{"formula": "Pd4Sr7O15", "sg": "Pc", "xc": "DFT (r2SCAN)", "44 component of the elastic stiffness tensor in Voigt notation [GPa]": 42.3, "55 component of the elastic stiffness tensor in Voigt notation [GPa]": 51.9, "66 component of the elastic stiffness tensor in Voigt notation [GPa]": 53.5, "15 component of the elastic stiffness tensor in Voigt notation [GPa]": -13.4, "25 component of the elastic stiffness tensor in Voigt notation [GPa]": 2.9, "35 component of the elastic stiffness tensor in Voigt notation [GPa]": -21.8}
{"formula": "GaZn4Au3Sr2", "sg": "P-4m2", "xc": "DFT (r2SCAN)", "11 component of the elastic stiffness tensor in Voigt notation [GPa]": 96.3, "12 component of the elastic stiffness tensor in Voigt notation [GPa]": 39.2, "13 component of the elastic stiffness tensor in Voigt notation [GPa]": 69.4, "33 component of the elastic stiffness tensor in Voigt notation [GPa]": 92.1, "44 component of the elastic stiffness tensor in Voigt notation [GPa]": 21.3, "66 component of the elastic stiffness tensor in Voigt notation [GPa]": 11.2}
{"formula": "Tl2GeS3", "sg": "P-1", "xc": "r2SCAN+rVV10", "11 component of the elastic stiffness tensor in Voigt notation [GPa]": 45.2, "12 component of the elastic stiffness tensor in Voigt notation [GPa]": 9.3, "13 component of the elastic stiffness tensor in Voigt notation [GPa]": 12.1, "22 component of the elastic stiffness tensor in Voigt notation [GPa]": 38.5, "23 component of the elastic stiffness tensor in Voigt notation [GPa]": 16.6, "33 component of the elastic stiffness tensor in Voigt notation [GPa]": 50.2}
{"formula": "Au2O7Se2", "sg": "Pba2", "xc": "r2SCAN+rVV10 and r2SCAN", "44 component of the elastic stiffness tensor in Voigt notation [GPa]": 7.1, "55 component of the elastic stiffness tensor in Voigt notation [GPa]": 6.1, "66 component of the elastic stiffness tensor in Voigt notation [GPa]": 47.1}
{"formula": "Bi2Sr4O9", "sg": "P2_1/c", "xc": "DFT (r2SCAN)", "46 component of the elastic stiffness tensor in Voigt notation [GPa]": -3.0}
{"formula": "SrCa2(TeO3)3", "sg": "P21", "xc": "DFT (r2SCAN)", "44 component of the elastic stiffness tensor in Voigt notation [GPa]": 20.3, "55 component of the elastic stiffness tensor in Voigt notation [GPa]": 16.0, "66 component of the elastic stiffness tensor in Voigt notation [GPa]": 15.0, "15 component of the elastic stiffness tensor in Voigt notation [GPa]": -2.3, "25 component of the elastic stiffness tensor in Voigt notation [GPa]": 4.5, "35 component of the elastic stiffness tensor in Voigt notation [GPa]": -5.3}
{"formula": "C2H12FeN10O6", "sg": "P-1", "xc": "r2SCAN+rVV10", "24 component of the elastic stiffness tensor in Voigt notation [GPa]": 1.1, "25 component of the elastic stiffness tensor in Voigt notation [GPa]": -1.4, "26 component of the elastic stiffness tensor in Voigt notation [GPa]": -8.7, "34 component of the elastic stiffness tensor in Voigt notation [GPa]": -6.2, "35 component of the elastic stiffness tensor in Voigt notation [GPa]": -5.6, "36 component of the elastic stiffness tensor in Voigt notation [GPa]": -7.8}
{"formula": "InRh3Sc2", "sg": "P-3m1", "xc": "DFT (r2SCAN)", "11 component of the elastic stiffness tensor in Voigt notation [GPa]": 256, "12 component of the elastic stiffness tensor in Voigt notation [GPa]": 113, "13 component of the elastic stiffness tensor in Voigt notation [GPa]": 110, "33 component of the elastic stiffness tensor in Voigt notation [GPa]": 258, "44 component of the elastic stiffness tensor in Voigt notation [GPa]": 74.4, "14 component of the elastic stiffness tensor in Voigt notation [GPa]": 0.0}
{"formula": "SnZnBa2S5", "sg": "Cmc2_1", "xc": "r2SCAN+rVV10", "11 component of the elastic stiffness tensor in Voigt notation [GPa]": 95.8, "12 component of the elastic stiffness tensor in Voigt notation [GPa]": 27.9, "13 component of the elastic stiffness tensor in Voigt notation [GPa]": 33.3, "22 component of the elastic stiffness tensor in Voigt notation [GPa]": 58.5, "23 component of the elastic stiffness tensor in Voigt notation [GPa]": 38.2, "33 component of the elastic stiffness tensor in Voigt notation [GPa]": 64.7}
{"formula": "Pt2NiZnO6", "sg": "Cmmm", "xc": "r2SCAN+U", "11 component of the elastic stiffness tensor in Voigt notation [GPa]": 366, "12 component of the elastic stiffness tensor in Voigt notation [GPa]": 148, "13 component of the elastic stiffness tensor in Voigt notation [GPa]": 122, "22 component of the elastic stiffness tensor in Voigt notation [GPa]": 414, "23 component of the elastic stiffness tensor in Voigt notation [GPa]": 178, "33 component of the elastic stiffness tensor in Voigt notation [GPa]": 383}
{"formula": "MnSiB2O6", "sg": "R-3", "xc": "r2SCAN+U", "15 component of the elastic stiffness tensor in Voigt notation [GPa]": -7.2}
{"formula": "Ru3MoP2", "sg": "Pmc2_1", "xc": "DFT (r2SCAN)", "11 component of the elastic stiffness tensor in Voigt notation [GPa]": 425, "12 component of the elastic stiffness tensor in Voigt notation [GPa]": 171, "13 component of the elastic stiffness tensor in Voigt notation [GPa]": 177, "22 component of the elastic stiffness tensor in Voigt notation [GPa]": 491, "23 component of the elastic stiffness tensor in Voigt notation [GPa]": 225, "33 component of the elastic stiffness tensor in Voigt notation [GPa]": 395}
{"formula": "Al2MgBa2Sb4", "sg": "C2/m", "xc": "r2SCAN+rVV10", "44 component of the elastic stiffness tensor in Voigt notation [GPa]": 22.5, "55 component of the elastic stiffness tensor in Voigt notation [GPa]": 22.9, "66 component of the elastic stiffness tensor in Voigt notation [GPa]": 17.6, "15 component of the elastic stiffness tensor in Voigt notation [GPa]": -1.9, "25 component of the elastic stiffness tensor in Voigt notation [GPa]": 0.8, "35 component of the elastic stiffness tensor in Voigt notation [GPa]": 1.8}
{"formula": "ordered Ba0.75Sr0.25Y2CuO5", "sg": "Pm", "xc": "DFT (r2SCAN)", "44 component of the elastic stiffness tensor in Voigt notation [GPa]": 52.6, "55 component of the elastic stiffness tensor in Voigt notation [GPa]": 89.3, "66 component of the elastic stiffness tensor in Voigt notation [GPa]": 52.9, "15 component of the elastic stiffness tensor in Voigt notation [GPa]": 0.1, "25 component of the elastic stiffness tensor in Voigt notation [GPa]": -0.1, "35 component of the elastic stiffness tensor in Voigt notation [GPa]": 1.5}
{"formula": "AuAs2Te", "sg": "P2/m", "xc": "DFT (r2SCAN)", "11 component of the elastic stiffness tensor in Voigt notation [GPa]": 110, "12 component of the elastic stiffness tensor in Voigt notation [GPa]": 75.6, "13 component of the elastic stiffness tensor in Voigt notation [GPa]": 46.6, "22 component of the elastic stiffness tensor in Voigt notation [GPa]": 133, "23 component of the elastic stiffness tensor in Voigt notation [GPa]": 47.8, "33 component of the elastic stiffness tensor in Voigt notation [GPa]": 88.6}
{"formula": "AuSrSbTe3", "sg": "P2_1/m", "xc": "r2SCAN+rVV10", "46 component of the elastic stiffness tensor in Voigt notation [GPa]": 0.1}
{"formula": "AlNiTh", "sg": "P-62m", "xc": "DFT (r2SCAN)", "11 component of the elastic stiffness tensor in Voigt notation [GPa]": 159, "12 component of the elastic stiffness tensor in Voigt notation [GPa]": 55.7, "13 component of the elastic stiffness tensor in Voigt notation [GPa]": 97.5, "33 component of the elastic stiffness tensor in Voigt notation [GPa]": 182, "44 component of the elastic stiffness tensor in Voigt notation [GPa]": 62.0}
{"formula": "Rh2Mg3Si", "sg": "Fd-3m", "xc": "DFT (r2SCAN)", "11 component of the elastic stiffness tensor in Voigt notation [GPa]": 192, "12 component of the elastic stiffness tensor in Voigt notation [GPa]": 74.2, "44 component of the elastic stiffness tensor in Voigt notation [GPa]": 57.8}
{"formula": "CoNi2SbO6", "sg": "P1", "xc": "r2SCAN+U", "24 component of the elastic stiffness tensor in Voigt notation [GPa]": 4.2, "25 component of the elastic stiffness tensor in Voigt notation [GPa]": -7.8, "26 component of the elastic stiffness tensor in Voigt notation [GPa]": -3.4, "34 component of the elastic stiffness tensor in Voigt notation [GPa]": 1.5, "35 component of the elastic stiffness tensor in Voigt notation [GPa]": -2.9, "36 component of the elastic stiffness tensor in Voigt notation [GPa]": -1.5}
{"formula": "Nb3InLiCl9", "sg": "P-1", "xc": "DFT (r2SCAN)", "44 component of the elastic stiffness tensor in Voigt notation [GPa]": 13.7, "55 component of the elastic stiffness tensor in Voigt notation [GPa]": 11.8, "66 component of the elastic stiffness tensor in Voigt notation [GPa]": 9.7, "14 component of the elastic stiffness tensor in Voigt notation [GPa]": -0.5, "15 component of the elastic stiffness tensor in Voigt notation [GPa]": 1.4, "16 component of the elastic stiffness tensor in Voigt notation [GPa]": 5.9}
{"formula": "MgCuAl", "sg": "Imma", "xc": "DFT (r2SCAN)", "44 component of the elastic stiffness tensor in Voigt notation [GPa]": 73.1, "55 component of the elastic stiffness tensor in Voigt notation [GPa]": 72.0, "66 component of the elastic stiffness tensor in Voigt notation [GPa]": 46.6}
{"formula": "Au2AgLa8", "sg": "C2/m", "xc": "DFT (r2SCAN)", "44 component of the elastic stiffness tensor in Voigt notation [GPa]": 21.9, "55 component of the elastic stiffness tensor in Voigt notation [GPa]": 11.5, "66 component of the elastic stiffness tensor in Voigt notation [GPa]": 20.0, "15 component of the elastic stiffness tensor in Voigt notation [GPa]": -1.1, "25 component of the elastic stiffness tensor in Voigt notation [GPa]": -2.9, "35 component of the elastic stiffness tensor in Voigt notation [GPa]": -4.6}
{"formula": "PtNi6Mo", "sg": "Fmmm", "xc": "DFT (r2SCAN)", "11 component of the elastic stiffness tensor in Voigt notation [GPa]": 382, "12 component of the elastic stiffness tensor in Voigt notation [GPa]": 208, "13 component of the elastic stiffness tensor in Voigt notation [GPa]": 147, "22 component of the elastic stiffness tensor in Voigt notation [GPa]": 293, "23 component of the elastic stiffness tensor in Voigt notation [GPa]": 213, "33 component of the elastic stiffness tensor in Voigt notation [GPa]": 398}
{"formula": "ScNi2SbO6", "sg": "R3", "xc": "PBEsol+U", "11 component of the elastic stiffness tensor in Voigt notation [GPa]": 302, "12 component of the elastic stiffness tensor in Voigt notation [GPa]": 139, "13 component of the elastic stiffness tensor in Voigt notation [GPa]": 127, "33 component of the elastic stiffness tensor in Voigt notation [GPa]": 271, "44 component of the elastic stiffness tensor in Voigt notation [GPa]": 96.4, "14 component of the elastic stiffness tensor in Voigt notation [GPa]": -5.0}
{"formula": "EuCsAsS3", "sg": "P2_1/c", "xc": "r2SCAN+rVV10", "11 component of the elastic stiffness tensor in Voigt notation [GPa]": 47.4, "12 component of the elastic stiffness tensor in Voigt notation [GPa]": 17.3, "13 component of the elastic stiffness tensor in Voigt notation [GPa]": 17.2, "22 component of the elastic stiffness tensor in Voigt notation [GPa]": 48.6, "23 component of the elastic stiffness tensor in Voigt notation [GPa]": 19.0, "33 component of the elastic stiffness tensor in Voigt notation [GPa]": 38.6}
{"formula": "Gd4GeO8", "sg": "Pnma", "xc": "DFT (r2SCAN)", "11 component of the elastic stiffness tensor in Voigt notation [GPa]": 117, "12 component of the elastic stiffness tensor in Voigt notation [GPa]": 88.5, "13 component of the elastic stiffness tensor in Voigt notation [GPa]": 107, "22 component of the elastic stiffness tensor in Voigt notation [GPa]": 222, "23 component of the elastic stiffness tensor in Voigt notation [GPa]": 93.9, "33 component of the elastic stiffness tensor in Voigt notation [GPa]": 265}
{"formula": "C2H7CeO8S", "sg": "P-1", "xc": "r2SCAN+rVV10", "44 component of the elastic stiffness tensor in Voigt notation [GPa]": 13.0, "55 component of the elastic stiffness tensor in Voigt notation [GPa]": 25.0, "66 component of the elastic stiffness tensor in Voigt notation [GPa]": 19.3, "14 component of the elastic stiffness tensor in Voigt notation [GPa]": 1.5, "15 component of the elastic stiffness tensor in Voigt notation [GPa]": 0.9, "16 component of the elastic stiffness tensor in Voigt notation [GPa]": 0.8}
{"formula": "Sn3Ag3Sc2", "sg": "Pmmm", "xc": "DFT (r2SCAN)", "44 component of the elastic stiffness tensor in Voigt notation [GPa]": 29.5, "55 component of the elastic stiffness tensor in Voigt notation [GPa]": 46.5, "66 component of the elastic stiffness tensor in Voigt notation [GPa]": 38.1}
{"formula": "C6H16F4N2Si", "sg": "P2_1", "xc": "r2SCAN+rVV10", "46 component of the elastic stiffness tensor in Voigt notation [GPa]": -0.2}
{"formula": "K3NS2O6·H2O", "sg": "P-1", "xc": "DFT (r2SCAN)", "45 component of the elastic stiffness tensor in Voigt notation [GPa]": 1.5, "46 component of the elastic stiffness tensor in Voigt notation [GPa]": -0.5, "56 component of the elastic stiffness tensor in Voigt notation [GPa]": -0.5}
{"formula": "Al3ZnMg3Ge2", "sg": "P-62m", "xc": "DFT (r2SCAN)", "11 component of the elastic stiffness tensor in Voigt notation [GPa]": 137, "12 component of the elastic stiffness tensor in Voigt notation [GPa]": 54.1, "13 component of the elastic stiffness tensor in Voigt notation [GPa]": 30.6, "33 component of the elastic stiffness tensor in Voigt notation [GPa]": 145, "44 component of the elastic stiffness tensor in Voigt notation [GPa]": 25.7}
{"formula": "Ca3Al2Si4", "sg": "C2/m", "xc": "DFT (r2SCAN)", "46 component of the elastic stiffness tensor in Voigt notation [GPa]": -1.2}